First-principles data

1. GaMnV (I4mm, No. 107): PET-OMat-S (machine-learned potential) bulk modulus 139 GPa
2. Cu2NbO24P6V3 (P1, No. 1): HSE06 calculated least direct gap 0.29 eV